Computed values

Sc<sub>2</sub>MgPd<sub>4</sub>Al [R-3m, No. 166] by DFT (r2SCAN) => interband imaginary permittivity ε″ at 3 eV 7.7, interband imaginary permittivity ε″ at 5 eV 8.5
YSc<sub>4</sub>Se<sub>5</sub> [Immm, No. 71] by DFT (r2SCAN) => interband imaginary permittivity ε″ at 3 eV 1.1, interband imaginary permittivity ε″ at 5 eV 7.6
Y<sub>3</sub>Mg<sub>3</sub>Pd<sub>2</sub>Pt [P-62m, No. 189] by DFT (r2SCAN) => interband imaginary permittivity ε″ at 3 eV 7.3, interband imaginary permittivity ε″ at 5 eV 5.3
WH [P6<sub>3</sub>/mmc, No. 194] by DFT (r2SCAN) => interband imaginary permittivity ε″ at 3 eV 19, interband imaginary permittivity ε″ at 5 eV 16